Crystal & Space group & Method & Remark & Result \\
\hline
TaPt$_{5}$ & C2/m & r2SCAN & - & unit cell volume (12 atoms) 186.2 Å³; volume per atom 15.52 Å³ \\
LiCu$_{2}$TaSeS$_{3}$ & Cm & MACE-MPA-0 (machine-learned potential) & - & conventional cell volume 390.3 Å³; number of atoms in the cell 16; volume per atom 24.39 Å³ \\
Ta$_{6}$Mo$_{2}$W$_{3}$Co & Immm & r2SCAN & - & unit cell volume 392.1 Å³; number of formula units Z 2 \\
calcite calcium carbonate & R$\bar{3}$c & AM05 & - & unit cell volume (hexagonal axes, 30 atoms) 370.2 Å³; volume per atom 12.34 Å³ \\
aluminum monoselenide & R3m & HSE06 & - & unit-cell volume (hexagonal axes) 336.4 Å³; number of formula units Z 6 \\
NaScZn4N4 & P2/m & r2SCAN & - & volume of the conventional unit cell 113.6 Å³; number of atoms in the cell 10 \\
Ca2MoFeSi2 & P-4m2 & SevenNet-0 (machine-learned potential) & - & cell volume (Z = 1) 123.6 Å³; volume per atom 20.60 Å³ \\
alpha2-trititanium aluminide & - & r2SCAN & - & unit cell volume (Z = 2) 132.5 Å³; volume per atom 16.56 Å³ \\
LiCrTcO$_{4}$ & Cmc2$_{1}$ & HSE06 & - & unit cell volume 555.5 Å³; number of atoms in the cell 56 \\
GeO(SO4) & C2/c & r2SCAN & - & volume of the conventional unit cell 310.5 Å³; number of atoms in the cell 28; volume per atom 11.09 Å³ \\
BiGaO$_{2}$S & P4mm & r²SCAN+D3(BJ) & - & unit-cell volume (5 atoms) 79.71 Å³ \\
LiSbS2 & P4/mmm & WC & - & unit cell volume (Z = 1) 78.05 Å³ \\
AgPbF$_{6}$ & P$\bar{1}$ & PBEsol & doubtful & unit-cell volume (8 atoms) 136.8 Å³ \\
CaGa$_{2}$P$_{2}$O$_{7}$ & R32 & HSE06 & - & volume of the conventional unit cell (hexagonal axes) 534.2 Å³; number of atoms in the cell 36 \\
ScB7N8 & P-6m2 & r²SCAN+D3(BJ) & - & unit cell volume (Z = 1) 157.5 Å³ \\
Ru$_{4}$CuAl$_{5}$ & P4/mmm & r2SCAN & - & unit cell volume (10 atoms) 132.1 Å³ \\
AlBiS & Cmc2$_{1}$ & r2SCAN & - & volume of the unit cell 331.7 Å³; number of formula units Z 4 \\
Ni5O8 & P3121 & r²SCAN+U & - & unit cell volume (Z = 3) 369.7 Å³ \\
Al3O4 & C2/m & r2SCAN & - & cell volume V 1575 Å³; number of formula units Z 22 \\
Mg2PbZnSe4 & I-42m & HSE06 & - & unit cell volume 453.9 Å³; number of formula units Z 2 \\
FeCo2Ni2 & I4mm & EAM (force field) & - & volume of the conventional unit cell 111.3 Å³; number of formula units Z 2; volume per atom 11.13 Å³ \\
VIrAl$_{2}$ & P4/mmm & LDA & - & conventional cell volume (Z = 1) 54.27 Å³ \\
PWO-III & - & r2SCAN & - & volume of the conventional unit cell 676.8 Å³; number of atoms in the cell 48 \\
Y$_{3}$Fe$_{7}$B$_{2}$ & R$\bar{3}$m & r2SCAN & - & conventional cell volume (hexagonal axes, 36 atoms) 511.6 Å³ \\